DFT results

formula  symmetry  case  theory  remark  result
Cr2Hf2C3  R3m  (10-10) in-plane biaxial strain of +2%  DFT (r2SCAN)  -  a-axis lattice constant 3.149 angstrom; unit-cell parameter c 28.14 angstrom; ρ_calc 10.07 g/cc; average nearest-neighbor distance ⟨dNN⟩ 2.085 angstrom; distance from carbon to the closest atom in its first coordination shell 1.899 angstrom; longest C bond length in the first coordination shell 2.335 angstrom
GaAlAsP  R3m  -  DFT (r2SCAN)  -  isochoric specific heat capacity (298 K) 0.431 kJ/(kg K)
Na2Mg(CO3)2  R-3  holes  r²SCAN + spin-orbit coupling  The holes are so heavy that they may hop rather than move in bands, which the calculation assumes  S (600 K, doping 1e+18 cm⁻³) 864 μV K⁻¹; S (600 K, doping 1e+19 cm⁻³) 666 μV K⁻¹; S (600 K, doping 1e+20 cm⁻³) 468 μV K⁻¹; S (600 K, doping 1e+21 cm⁻³) 268 μV K⁻¹
AgBSe2  C2/m  -  optB88-vdW  -  N(E) within ~0.4 eV of EF 0.298 states/eV per atom
LaAg(CO3)2  C2/c  negative charge carriers (e⁻)  HSE06 + spin-orbit coupling  -  S (300 K, doping 1e+18 cm⁻³) -470 μV K⁻¹; S (300 K, doping 1e+19 cm⁻³) -275 μV K⁻¹; S (300 K, doping 1e+20 cm⁻³) -108 μV K⁻¹; S (300 K, doping 1e+21 cm⁻³) -23 μV K⁻¹
Y4MgNi  F-43m  -  DFT (r2SCAN)  -  ρ_calc 4.52 g/cc
Sm2ReO5  P4/n  -  DFT (r2SCAN)  -  mean atoms-in-molecules (AIM) basin volume for Sm 14.9 Å³; mean atoms-in-molecules (AIM) basin volume for Re 12.4 Å³; mean atoms-in-molecules (AIM) basin volume for O 13.0 Å³
Fe2Pd9Zn  P4/mmm  -  DFT (r2SCAN)  -  local magnetic moment on Fe 3.53 μ_B
SrMg3Ir  Pm-3m  -  DFT (r2SCAN)  -  unscreened Drude plasma frequency ħω_p 4.74 eV; lowest plasmon energy ħω_pl 9.45 eV; absorptance averaged over the solar spectrum in the opaque limit 51 %; visible light transmittance of a 10 nm film 36 %; average interband ε₂ between 800 and 2500 nm 5.5
Sc2Pd2Ge3  Cmcm  -  DFT (r2SCAN)  -  volume per atom 18 Å³/atom
Sc3IrAl3Si2  P-62m  -  DFT (r2SCAN)  -  Al quadrupolar coupling constant CQ (absolute value) 8.88 MHz; maximum aluminum nuclear quadrupole resonance (NQR) frequency 2.49 MHz; principal EFG component Vzz at the Si site -1.75 ×10²¹ V/m²; ηQ(Si) 0.00
In4AsP3  Pm-3m  -  GFN1-xTB (tight binding)  -  isotropic shear modulus μ (Hill approximation) 44.20 GPa; E_Hill 115.0 GPa; maximum zone-centre vibrational frequency of the computational cell 277.2 cm-1; ΔH_mix relative to InP (Fm-3m) and InAs (Fm-3m) -41.13 meV/atom; VRH Poisson's ratio 0.302; longitudinal sound speed in the polycrystalline material 4.868 km/s
CsK2CeBr8  P2/m  -  r²SCAN+rVV10  -  interband part of Im ε(ω) at a photon energy of 3 eV 0.83; interband part of Im ε(ω) at a photon energy of 5 eV 1.3
Sr3GaN3  P6_3/m  strontium-site lithium (Li_Sr)  r²SCAN with HSE06 band edges  -  number of unpaired electrons in the 0 charge state 1; number of unpaired electrons in the -1 charge state 0.00
Sr(IO3)2  P-1  -  r²SCAN + spin-orbit coupling  -  hole-band spin splitting 0.00 meV; valence-band spin-splitting constant 0.00 eV Å; conduction-band spin splitting 0.00 meV; conduction-band spin-splitting coefficient α 0.00 eV Å
CaSc4O6  Cmcm  -  DFT (r2SCAN)  -  E_form -3.5 eV per atom
PdSb2(100)/GeF2(011)  -  -  r²SCAN+rVV10  this method failed a lab check: work of separation  work of separation W_sep 0.273 J m⁻²
Na2ZrGeTe4  P2/m  -  r²SCAN+rVV10  -  effective mass of electrons 0.46 m₀
Sc6NS2  P2_1/c  -  DFT (r2SCAN)  -  mean atoms-in-molecules (AIM) basin volume for Sc 16.2 Å³; mean atoms-in-molecules (AIM) basin volume for N 14.9 Å³; mean atoms-in-molecules (AIM) basin volume for S 25.1 Å³
a-Al2O3 with a largely disordered BaHf metal gate  -  -  DFT (r2SCAN)  a learned potential made the glass; this method failed its lab check  effective work function 3.088 eV
Ba2ZnF6  I4/mmm  fluorine-site sulfur (S_F), Wyckoff 4c, x = 0, y = 0.5, z = 0  r²SCAN with HSE06 band edges  further charges may be stable  zero-phonon line for electron capture in charge state 0 4.78 eV; structural relaxation energy after a defect of charge 0 captures an electron 1.56 eV; avg. phonon energy (e⁻ capture at q = 0) 36 meV; lower bound on the HR factor for electron capture at charge 0 43.3; Eem (radiative e⁻ capture, initial charge 0) 3.23 eV
Sr6TiO8  Fm-3m  N on O's site, site 24e at 0.2 0 0  r²SCAN with HSE06 band edges  further charges may be stable  number of unpaired electrons in the +3 charge state 0.00; number of unpaired electrons in the 0 charge state 1; number of unpaired electrons in the -1 charge state 0.00
WPt12Al3  P4/mmm  -  DFT (r2SCAN)  metallic, and in good metals electrons carry most of the heat  ratio of bulk to shear moduli (K/G) 2.58; longitudinal speed of sound 4.58 km/s; transverse elastic wave velocity vt 2.32 km/s; mean sound speed 2.60 km/s; Debye temperature (ΘD) 314 K; minimum lattice thermal conductivity 0.85 W m⁻¹ K⁻¹
Zn3Ga2Cr12S24  I-4m2  at 300 K  DFT (r2SCAN)  -  phonon thermal conductivity (κph) 16 W m⁻¹ K⁻¹; lattice thermal conductivity without isotope scattering 16 W m⁻¹ K⁻¹; κ_lat (grain size 100 nm) 5.8 W m⁻¹ K⁻¹; lattice contribution to the thermal diffusivity 8.1 mm²/s; isochoric volumetric heat capacity 2.00 MJ/(m³ K); heat-capacity-weighted mean anharmonic linewidth relative to frequency (%) 0.57